First-principles data

r²SCAN run on ZnVAsO6 (P-31c) finished: C11 = 327 GPa, C12 = 179 GPa, C13 = 79.0 GPa, C33 = 202 GPa, C44 = 39.4 GPa, C15 = -4.3 GPa
r²SCAN run on CaZn3Al4 (P4/mmm) finished: C11 = 129 GPa, C12 = 27.3 GPa, C13 = 54.7 GPa, C33 = 117 GPa, C44 = 52.2 GPa, C66 = 38.7 GPa
r2SCAN+rVV10 run on Ca2SnSe4 (Pnma) finished: C44 = 16.2 GPa, C55 = 16.6 GPa, C66 = 13.0 GPa
r²SCAN run on ScZr2In3 (Cmmm) finished: C11 = 140 GPa, C12 = 59.6 GPa, C13 = 67.3 GPa, C22 = 141 GPa, C23 = 65.8 GPa, C33 = 137 GPa
r²SCAN run on BaTb2ZnO5 (Pnma) finished: C44 = 57.8 GPa, C55 = 88.2 GPa, C66 = 39.0 GPa
r²SCAN run on Ta2Nb (P-3m1) finished: C11 = 269 GPa, C12 = 158 GPa, C13 = 153 GPa, C33 = 275 GPa, C44 = 58.4 GPa, C14 = 1.4 GPa
r2SCAN+rVV10 run on Ba2Hf3S8 (C2/m) finished: C11 = 83.1 GPa, C12 = 28.0 GPa, C13 = 45.4 GPa, C22 = 83.9 GPa, C23 = 47.8 GPa, C33 = 95.1 GPa
r2SCAN+rVV10 run on Ba2Mg2Bi3 (C2/m) finished: C11 = 64.8 GPa, C12 = 16.9 GPa, C13 = 18.7 GPa, C22 = 65.4 GPa, C23 = 25.3 GPa, C33 = 55.2 GPa
r²SCAN run on Ti2TaNb3 (P-1) finished: C44 = 43.8 GPa, C55 = 38.9 GPa, C66 = 35.2 GPa, C14 = -0.3 GPa, C15 = -2.8 GPa, C16 = -7.1 GPa
r²SCAN run on YMnSi2 (P21/m) finished: C44 = 84.7 GPa, C55 = 50.2 GPa, C66 = 73.3 GPa, C15 = -9.8 GPa, C25 = 7.9 GPa, C35 = -9.8 GPa
r2SCAN+rVV10 run on La4PtAsTe2 (P2/m) finished: C44 = 38.5 GPa, C55 = 33.2 GPa, C66 = 24.4 GPa, C15 = -2.8 GPa, C25 = 11.0 GPa, C35 = 4.4 GPa
r²SCAN run on Ca2RhSi2 (C2/m) finished: C11 = 87.2 GPa, C12 = 49.2 GPa, C13 = 36.6 GPa, C22 = 146 GPa, C23 = 42.2 GPa, C33 = 156 GPa
r²SCAN run on Ti3ZnIn (C2/m) finished: C11 = 180 GPa, C12 = 81.2 GPa, C13 = 25.6 GPa, C22 = 194 GPa, C23 = 66.6 GPa, C33 = 218 GPa
r²SCAN run on VCuZn (Cmme) finished: C11 = 164 GPa, C12 = 149 GPa, C13 = 122 GPa, C22 = 223 GPa, C23 = 67.6 GPa, C33 = 235 GPa
r²SCAN run on Y2NiSn2 (C2/m) finished: C46 = -4.9 GPa
r²SCAN run on ZrTi2Ni3PdAs4 (Pm) finished: C46 = 1.3 GPa
r²SCAN run on Ba2Ga3Al4Sn (P-4m2) finished: C11 = 83.2 GPa, C12 = 43.3 GPa, C13 = 30.8 GPa, C33 = 105 GPa, C44 = 52.5 GPa, C66 = 37.1 GPa
r2SCAN+U run on Ca2NiAsO6 (P21/m) finished: C44 = 107 GPa, C55 = 47.3 GPa, C66 = 100 GPa, C15 = -10.1 GPa, C25 = 3.7 GPa, C35 = -10.8 GPa
r²SCAN run on Sr2RhAgN (P4/mmm) finished: C11 = 109 GPa, C12 = 22.3 GPa, C13 = 35.6 GPa, C33 = 277 GPa, C44 = 24.3 GPa, C66 = 22.2 GPa
r²SCAN run on AuTeO4 (C2/m) finished: C44 = 87.7 GPa, C55 = 56.5 GPa, C66 = 32.1 GPa, C15 = -0.5 GPa, C25 = 27.0 GPa, C35 = 35.8 GPa
r2SCAN+rVV10 run on beta′-arsenic(III) telluride finished: C11 = 92.3 GPa, C12 = 18.2 GPa, C13 = 15.7 GPa, C22 = 77.6 GPa, C23 = 9.1 GPa, C33 = 22.1 GPa
r²SCAN run on ZrPd5 (Cmmm) finished: C44 = 92.9 GPa, C55 = 88.3 GPa, C66 = 92.8 GPa
r2SCAN+rVV10 run on Ba2InTaS6 (P21/c) finished: C11 = 97.8 GPa, C12 = 59.2 GPa, C13 = 65.4 GPa, C22 = 103 GPa, C23 = 51.8 GPa, C33 = 117 GPa
r²SCAN run on PtAg4 (C2/m) finished: C11 = 190 GPa, C12 = 88.4 GPa, C13 = 94.6 GPa, C22 = 197 GPa, C23 = 108 GPa, C33 = 172 GPa
r2SCAN+rVV10 run on BaLaNi2Sb2 (P-3m1) finished: C11 = 121 GPa, C12 = 74.8 GPa, C13 = 41.8 GPa, C33 = 101 GPa, C44 = 36.0 GPa, C14 = -0.8 GPa
r²SCAN run on SnRuS (P21/c) finished: C11 = 193 GPa, C12 = 92.6 GPa, C13 = 66.7 GPa, C22 = 227 GPa, C23 = 82.1 GPa, C33 = 211 GPa
r²SCAN run on Mg2Rh2In3 (C2/m) finished: C46 = 8.6 GPa
r2SCAN+rVV10 run on RbNb2PSe10 (Pc) finished: C44 = 14.8 GPa, C55 = 13.4 GPa, C66 = 7.9 GPa, C15 = 1.3 GPa, C25 = 2.2 GPa, C35 = -14.3 GPa
r²SCAN run on AgRuF5 (C2/c) finished: C46 = 1.5 GPa
r2SCAN+rVV10 run on tungsten oxide tetrafluoride (I4) finished: C16 = 2.6 GPa
r²SCAN run on LaGa2 (P6/mmm) finished: C11 = 167 GPa, C12 = 39.0 GPa, C13 = 34.8 GPa, C33 = 116 GPa, C44 = 56.8 GPa
r2SCAN+rVV10 run on AuSnAs (C2) finished: C11 = 57.2 GPa, C12 = 49.4 GPa, C13 = 57.7 GPa, C22 = 181 GPa, C23 = 67.6 GPa, C33 = 135 GPa